DFT results

Mo₃Zr (space group P4/mmm) by r²SCAN → resistivity times mean free path along worst axis 7.96 ×10⁻¹⁶ Ω m²